Simulation summary

BaCaAu2P2 (P-3m1, no. 164) / r²SCAN / optical dielectric constant (real part, 633 nm): 12 / Im(ε) at 633 nm: 11
Sc2CuAg (P4/mmm, no. 123) / r²SCAN / optical dielectric constant (real part, 633 nm): -3.4 / Im(ε) at 633 nm: 7.3
Sc4Zn (I4/mmm) / r²SCAN / optical dielectric constant (real part, 633 nm): -0.15 / Im(ε) at 633 nm: 13
YAg5 (C2/m) / r²SCAN / optical dielectric constant (real part, 633 nm): -8.1 / Im(ε) at 633 nm: 10